Computed values

* La7As5Te (Cmcm): r2SCAN+rVV10 volume of the conventional unit cell (52 atoms) 1616 Å³
* titania (P6_222): r2SCAN volume of the conventional unit cell 178.1 Å³, number of formula units Z 3
* RbScZnCl6 (P312): r2SCAN volume of the conventional unit cell (Z = 1) 264.9 Å³
* Pd3Sn (Pmmn): r2SCAN volume of the conventional unit cell 128.0 Å³, number of atoms in the cell 8